compound & symmetry & case & method & remark & result \\
\hline
IrAlPtO$_{6}$ & P$\bar{3}$1c, trigonal & - & r²SCAN & - & site moments (Pt) 0.09 μB; site moments (Ir) 0.66 μB; site moments (O) 0.15 μB \\
GaCuBaNa$_{2}$Si$_{3}$ & Pmn2$_{1}$, orthorhombic & - & r²SCAN & - & bulk modulus 35 GPa \\
ordered La$_{3}$In$_{0.5}$Ga$_{0.5}$ & P4/mmm, tetragonal & - & r²SCAN & - & formation energy -0.3 eV/atom \\
ordered Cs$_{0.5}$Na$_{0.5}$S & Imm2, orthorhombic & - & rMS-RPBEl & - & mean electron effective mass 0.77 m_e \\
1212-type Cu$_{2}$YSr$_{2}$TlO$_{7}$ & - & - & r²SCAN+U & - & field gradient Vzz (Tl) -55.7 ×10²¹ V/m²; field gradient's asymmetry (Tl) 0.00; field gradient Vzz (Sr) -4.22 ×10²¹ V/m²; field gradient's asymmetry (Sr) 0.00; quadrupole coupling size (Sr) 31.1 MHz; highest NQR line (Sr) 5.19 MHz \\
Ca5Ag & C2/m & - & r²SCAN & - & mean Bader charge (Ag) -2.69 e \\
Ba4O3 & R-3m & - & r²SCAN+rVV10 & - & density 5.50 g/cm³; energy above competing phases 44 meV/atom; cohesive energy 4.88 eV/atom; states at Fermi level 0.40 per eV per atom \\
NaCr2MoF8 & C2/m & - & r²SCAN+U & - & distance to the next valence band of its spin 0.00 eV \\
SmLiGe & P$\bar{6}$2m, hexagonal & - & r²SCAN & - & rms displacement at 298 K (Li, c) 0.111 Å; rms displacement at 298 K (Li, perpendicular to c) 0.120 Å; rms displacement at 298 K (Sm, c) 0.082 Å; rms displacement at 298 K (Sm, perpendicular to c) 0.086 Å; rms displacement at 298 K (Ge, c) 0.078 Å; rms displacement at 298 K (Ge, perpendicular to c) 0.089 Å \\
Zr2CuAs & P21/m & - & r²SCAN & - & elastic constant (C46) -14.6 GPa \\
Ga$_{0.6875}$Al$_{0.3125}$N/GaN, pseudomorphic on Mg$_{0.0625}$Zn$_{0.9375}$O(0001) & - & - & HSE06 + spin-orbit coupling & - & electron barrier from the first layer into the second -0.337 eV; theoretical first layer's gap 3.548 eV; theoretical second layer's gap 3.029 eV \\
AlGaCr$_{4}$C$_{2}$ & P$\bar{6}$m2, hexagonal & - & r²SCAN & - & states at the Fermi level 0.46 per eV per atom \\
AlCdCuTe$_{3}$ & Cm, monoclinic & - & r²SCAN, on the structure from HSEsol, of the electrons alone, at long wavelengths & - & refractive index in r2SCAN 2.885; birefringence in r2SCAN 0.067 \\
Mg2Y2Cu & Ibam & (110) surface, 11.5 Å film & WC & doubtful: it includes the strain energy of another functional's geometry & surface energy 1.0 J/m2 \\
Co$_{6}$Y$_{12}$Ca & Im$\bar{3}$, cubic & - & r²SCAN + spin-orbit coupling & - & orbital moments (spins along a, Y) -0.004 μB; orbital moments (spins along a, Co) 0.043 μB \\
Ga$_{8}$Cu$_{3}$Mo$_{2}$ & I$\bar{4}$3d, cubic & - & r²SCAN & - & quadrupole coupling size (Cu) 36.1 MHz; highest NQR line (Cu) 18.1 MHz \\